Simulation summary

Task: estimate the r2SCAN result for CaGeO3 perovskite in Pnma.
Answer: isotropic Young's modulus 291 GPa, elastic constant C11 347 GPa, elastic constant C12 126 GPa, elastic constant C13 114 GPa, elastic constant C33 345 GPa and elastic constant C44 131 GPa